{"formula": "KLi2BO3", "sg": "Pnma", "case": "(100) slab, K termination above O, from the bulk band edges", "xc": "HSE06", "surface ionization potential [eV]": 5.59}
{"formula": "BaBiO(BO3)", "sg": "C2/m", "xc": "r2SCAN", "B 2p electron count per atom (filled states)": 1.0, "B 2p-band center vs. VBM (occupied states) [eV]": -4.24, "O 2p electron count per atom (filled states)": 5.0, "O 2p-band center vs. VBM (occupied states) [eV]": -2.27}